With r2SCAN+rVV10, we obtain for Bi2CdSe4 in C2/m a dNN(Cd–Se) of 2.66 Å and a dNN(Bi–Se) of 2.75 Å.